crystal  space group  system  theory  result
BiLiO2  P21/m, no. 11  -  HSE06+D3  computed direct gap Eg,dir 3.475 eV
IrRh2Zn(100) surface  I4/mmm, no. 139  slab thickness = 7.6 Å  r²SCAN+rVV10  N(E) within ~0.2 eV of EF 1.021 states/eV per atom